Computed values

1. Sc₂UP (P2₁/c): r²SCAN total magnetization 0.00 μB per formula unit
2. Mn₂LiTe₄ (Fd3̄m): LDA (remark: another spin order may be lower) net magnetic moment per f.u. 6.75 μB
3. FeCo₂Si (Fm3̄m): PBEsol total magnetic moment per formula unit 5.29 μB
4. CrSbF₈ (C2/c): r2SCAN+U (remark: the magnetic order is undecided) magnetic moment 3.0 μB/formula unit
5. CuTi2O2(PO4)2 (P21/c): r2SCAN+U (remark: the magnetic order is undecided) net moment 0.00 μB/formula unit
6. NiCeGe₃ (Fmm2): AM05 (remark: another spin order may be lower) magnetic moment 0.64 μB per formula unit
7. Rh₂Li₃ (Pnma): r2SCAN+rVV10 (remark: the magnetic order is undecided) magnetic moment per formula unit 0.00 μB
8. Ta₂ZnCuCaN₅ (Cc): HSE06 total magnetization 0.00 μB per formula unit
9. VSnAsO₆ (P312): HISS (remark: not the ground state) total spin moment 2.00 μB/formula unit
10. Li₁₂C₂O₅ (Pmmm): r²SCAN net moment per formula unit 0.00 μB
11. GaFe₁₅Ge₄ (P4/mmm): r²SCAN magnetic moment 38.26 μB/formula unit
12. Mg₂Y₆BaO₁₂ (P6̄): r²SCAN net magnetic moment per f.u. 0.00 μB
13. Bi₂Pm₄O₉ (Cm): r²SCAN (remark: 4f moments left out) magnetic moment 0.00 μB per formula unit
14. MnZn2 (Pmn21): PBEsol magnetic moment per formula unit 0.00 μB
15. RhSBr (Pmmn): r2SCAN+rVV10 net moment 0.00 μB/formula unit
16. Zr₄BN₂ (C2/m): r²SCAN magnetic moment 0.00 μB per formula unit